Computed values

[DFT (r2SCAN)] sodium titanium oxide Na2Ti6O13 (C2/m, monoclinic): unit cell volume = 511.6 Å³, number of formula units Z = 2
[DFT (r2SCAN)] bismuth magnesium fluoride BiMgF6 (R-3, rhombohedral): unit cell volume (hexagonal axes, 24 atoms) = 342.0 Å³, volume per atom = 14.25 Å³
[hybrid DFT (HSE06)] Cu3ZnNi4V16O48 (C2, monoclinic): unit cell volume (144 atoms) = 1907 Å³
[DFT (r2SCAN)] Cu-Au-Zn-Al compound CuAu2ZnAl (P21/m, monoclinic): unit cell volume (Z = 2) = 151.7 Å³
[HSE06+D3(BJ)] Hf2SnSSe5 (P3m1): unit cell volume = 212.9 Å³, number of atoms in the cell = 9
[DFT (r2SCAN)] orthorhombic Ba2In2O5: unit cell volume (36 atoms) = 613.4 Å³, volume per atom = 17.04 Å³
[MACE-MPA-0 (machine-learned potential)] Mg-Ag compound Mg5Ag3 (Cmmm, orthorhombic): unit cell volume = 310.0 Å³, number of atoms in the cell = 16, volume per atom = 19.37 Å³
[hybrid DFT (HSE06)] BaCuTeF (P4/nmm): unit cell volume (8 atoms) = 186.2 Å³, volume per atom = 23.28 Å³
[DFT (r2SCAN)] Sc4CoTe (P21/m): unit cell volume (Z = 2) = 255.7 Å³, volume per atom = 21.31 Å³
[rVV10] Si2Se (Cmcm, orthorhombic): unit cell volume (Z = 4) = 281.0 Å³
[DFT (r2SCAN)] potassium silver hydride K2AgH3 (Cmce, orthorhombic): unit cell volume = 890.4 Å³, number of atoms in the cell = 48, volume per atom = 18.55 Å³
[PET-OMat-S (machine-learned potential)] magnesium molybdenum oxide MgMoO4 (C2/c, monoclinic): unit cell volume (24 atoms) = 284.8 Å³
[LAK] cubic CaZrO3 (Pm-3m): unit cell volume = 70.85 Å³, number of formula units Z = 1
[DFT (r2SCAN)] strontium copper germanide SrCu5Ge3 (Cmcm, orthorhombic): unit cell volume = 590.4 Å³, number of formula units Z = 4
[DFT (r2SCAN)] yttrium palladium zinc silicide Y3PdZn3Si2 (P-62m, hexagonal): unit cell volume = 172.7 Å³, number of formula units Z = 1
[DFT (r2SCAN)] magnesium yttrium platinum silicide MgYPt2Si2 (P-3m1, trigonal): unit cell volume = 104.8 Å³, number of formula units Z = 1
[DFT (r2SCAN)] Hf-Ta-Au compound HfTaAu (P4/nmm, tetragonal): unit cell volume = 113.0 Å³, number of formula units Z = 2
[r2SCAN+rVV10] Zn2AuSbO6 (C2/m, monoclinic): unit cell volume = 265.6 Å³, number of formula units Z = 2
[DFT (r2SCAN)] Ce7Ti4O6Se12 (Cm): unit cell volume (58 atoms) = 1239 Å³
[r2SCAN+D3(BJ)] HfSbTe4 (C2/m, monoclinic): unit cell volume = 384.5 Å³, number of formula units Z = 2
[PET-OMat-S (machine-learned potential)] TiSi4C5 (P3m1, trigonal): unit cell volume (Z = 1) = 110.6 Å³, volume per atom = 11.06 Å³
[r2SCAN+SOC] Ba-Ag-Sn compound BaAg2Sn2 (Fmmm, orthorhombic): unit cell volume = 540.1 Å³, number of formula units Z = 4
[rev-vdW-DF2] LiTiSCl3 (P-31m): unit cell volume (36 atoms) = 732.2 Å³
[DFT (r2SCAN)] copper iron chromium telluride CuFeCrTe4 (P4122, tetragonal): unit cell volume (Z = 4) = 688.5 Å³